Formula; Space group; Case; Method; DOS near EF (about ±0.4 eV) [states/eV per atom]
TiNbWAl; F-43m; neutral W-on-Ti antisite defect, 32-atom host supercell; r²SCAN; 0.727